Q: What does r²SCAN give for SnMo5O8 (space group P2_1/c)?
A: The theoretical density is 7.35 g/cm3, the signed distance to the hull of all other phases (positive above) is 10 meV per atom and the cohesion energy is 5.67 eV per atom.

Q: What does r²SCAN give for glassy Co89Ta11 (remark: a learned potential made the glass; some cells are partly ordered)?
A: The mass per unit volume is 10.3 g/cm3.

Q: What does r²SCAN give for Na8Bi3Nb4SbO24 (space group R3)?
A: The theoretical density is 5.21 g/cm3, the signed distance to the hull of all other phases (positive above) is 46 meV per atom and the cohesion energy is 4.82 eV per atom.

As measured, MgSiO3 (Pnma) has a density of 4.1 g/cm³ (perovskite, 298 K, magnesium end-member).
Q: What does r²SCAN give for bridgmanite (MgSiO3)?
A: The theoretical density is 4.10 g/cm3, the signed distance to the hull of all other phases (positive above) is 201 meV per atom and the cohesion energy is 5.85 eV per atom.

Task: estimate the r²SCAN+rVV10 result for Te3Se4 (space group C2/m).
Answer: theoretical density 5.48 g/cm3

Q: What does PBEsol give for CoInSn (space group P4/mbm) (1 + 1 superlattice)?
A: The theoretical density is 9.053 g/cm3, the mean NN distance is 2.658 Å, the unit cell dimension a is 6.277 Å, the length of lattice vector c is 5.446 Å, the average distance from Sn to its 15 nearest neighbors is 3.139 Å and the average distance from In to its 15 nearest neighbors is 3.145 Å.

Task: estimate the r²SCAN result for TaMnPd6 (space group P4/mmm).
Answer: theoretical density 12.04 g/cm3, signed distance to the hull of all other phases (positive above) -39 meV per atom, cohesion energy 4.94 eV per atom and electronic DOS g(EF) 0.25 per eV per atom

Q: What does r²SCAN give for La2SnO2 (space group I4/mmm)?
A: The theoretical density is 5.95 g/cm3, the signed distance to the hull of all other phases (positive above) is -10 meV per atom, the cohesion energy is 6.10 eV per atom and the electronic DOS g(EF) is 0.31 per eV per atom.

Task: estimate the r²SCAN result for Ba2SrSeO6 (space group Fm-3m).
Answer: theoretical density 6.07 g/cm3, signed distance to the hull of all other phases (positive above) -46 meV per atom and cohesion energy 4.86 eV per atom

Q: What does HSE06 give for Rb2LaYO4 (space group P2/m)?
A: The theoretical density is 5.223 g/cm3, the mean NN distance is 2.495 Å, the unit cell dimension a is 6.252 Å, the b-axis length is 3.604 Å, the length of lattice vector c is 6.853 Å and the lattice parameter β (conventional cell) is 107.7 °.

Q: What does r²SCAN+rVV10 give for BaPd2Sn (space group P6_3/mmc)?
A: The theoretical density is 7.63 g/cm3, the signed distance to the hull of all other phases (positive above) is 25 meV per atom, the cohesion energy is 4.37 eV per atom and the electronic DOS g(EF) is 0.57 per eV per atom.

Q: What does a learned potential give for Ge22Sb15Se29.6Te33.4 glass?
A: The mass per unit volume is 5.071 g/cm3, the atomic density (N) is 30.465 atoms/nm³ and the mean coordination number ⟨r⟩ is 2.739.

Q: What does r²SCAN+rVV10 give for NiNbF8 (space group P2/c)?
A: The theoretical density is 3.98 g/cm3, the signed distance to the hull of all other phases (positive above) is 38 meV per atom and the cohesion energy is 4.65 eV per atom.

Q: What does r²SCAN+rVV10 give for Ge30Se36Te34 glass (remark: a learned potential made the glass)?
A: The mass per unit volume is 4.77 g/cm3.

Task: estimate the r²SCAN result for Mn2Fe3Ge3 (space group Cmcm).
Answer: theoretical density 7.71 g/cm3, signed distance to the hull of all other phases (positive above) 148 meV per atom, cohesion energy 3.99 eV per atom and electronic DOS g(EF) 0.42 per eV per atom

Task: estimate the r²SCAN result for Cu2ZnPbSe4 (space group I-4).
Answer: theoretical density 6.210 g/cm3, mean NN distance 2.452 Å, unit cell dimension a 5.758 Å, length of lattice vector c 11.54 Å and avg. NN distance at the Pb site (4 neighbors) 2.726 Å